Calculated properties

At the r²SCAN level, Sr4GaBi [C2/c] shows an electrons per atom (filled shells, Ga 4s) of 1.7, a band centre from the Fermi level (filled shells, Ga 4s) of -5.55 eV, an electrons per atom (filled shells, Ga 4p) of 3.5, a band centre from the Fermi level (filled shells, Ga 4p) of -0.81 eV, an electrons per atom (filled shells, Bi 6s) of 1.9 and a band centre from the Fermi level (filled shells, Bi 6s) of -10.74 eV.

At the r2SCAN+U level, Ca(VO)2(PO4)2·4H2O [P1] shows a magnetisation of 0.092 T.

At the r2SCANh level, CuInSiS4 [I-4] shows a formation energy of -0.73 eV/atom.

According to GGA-PBEsol, Pt10InPb [Pmmm] has a volume of 15.9 Å³/atom.

At the GGA-PBEsol level, YSeF [P63mc] (in the BiSeF lattice) (remark: without LO-TO splitting) shows a highest zone-center phonon of 279 cm-1.

According to r²SCAN, RbMg4Tl5 [P4/mmm] has an absorption of a small sphere in water (400 to 700 nm) of 17 μm²/μm³ and an absorption of a small sphere in water (700 to 1350 nm) of 1.2 μm²/μm³.

At the r²SCAN level, TiPd [P4/mmm] shows an elastic constant (C11) of 283 GPa, an elastic constant (C12) of 69.9 GPa, an elastic constant (C13) of 134 GPa, an elastic constant (C33) of 257 GPa, an elastic constant (C44) of 81.6 GPa and an elastic constant (C66) of 28.0 GPa.

According to r2SCAN+rVV10, a-Ge–Sb–Te–Se (32 at.% Ge, 26 at.% Sb, 28 at.% Te and 14 at.% Se) (remark: a learned potential made the glass) has a density of 5.536 g/cm³, a Young's modulus of 28.411 GPa, a mean coordination of 3.003, a mean bond length of 2.692 Å and a formation energy of 0.024 eV/atom.

At the HSE06 with spin–orbit coupling level, mobile electrons in Zn2GeSiN4 [I-4] shows a Seebeck coefficient at 900 K (doping 1e+18 per cm³) of -474 μV/K, a Seebeck coefficient at 900 K (doping 1e+19 per cm³) of -280 μV/K and a Seebeck coefficient at 900 K (doping 1e+20 per cm³) of -112 μV/K.

At the r2SCAN+U level, Co2B2O5(10-1) [P-1] (top layer O, then CoB) shows an outer atoms move out from slab middle (O) of 0.18 Å.

At the r2SCAN+rVV10 shifted to the HSE06 gap level, Rb2KNaI4 [P2/m] shows a refractive index at long wavelengths of 1.74, an electronic permittivity of 3.03, a refractive index at 589 nm of 1.78, a birefringence at long wavelengths of 0.004, a birefringence at 589 nm of 0.004 and a Abbe number of 26.

According to r²SCAN, YbMoO4Cl [P-1] has a volume of 16.9 Å³/atom.